Formula & Symmetry & Functional & Remark & Result \\
\hline
NaAgRh2O4 & P2/m & r²SCAN & - & unit-cell volume (Z = 1) 90.96 Å³; volume per atom 11.37 Å³ \\
Hf4V2CN & P-3m1 & MACE-MPA-0 (machine-learned potential) & - & unit-cell volume 126.6 Å³; number of formula units Z 1 \\
SrV2O4 & Pmmn & r2SCAN+U & - & unit-cell volume 360.9 Å³; number of atoms in the cell 28 \\
MgWRh2 & P4/mmm & r²SCAN & - & unit-cell volume 59.00 Å³; number of atoms in the cell 4; volume per atom 14.75 Å³ \\
Zn3Ga2Sn & C2/m & r²SCAN & - & unit-cell volume (Z = 4) 444.0 Å³; volume per atom 18.50 Å³ \\
Cs3KAg2SbAs & Pm & r²SCAN & - & unit-cell volume 303.9 Å³; number of atoms in the cell 8; volume per atom 37.99 Å³ \\
Ba2MgO3 & Immm & r2SCAN+D4 & - & unit-cell volume (12 atoms) 202.2 Å³; volume per atom 16.85 Å³ \\
fcc Fe & - & GGA-PBE & not the ground state & unit-cell volume (4 atoms) 42.69 Å³; volume per atom 10.67 Å³ \\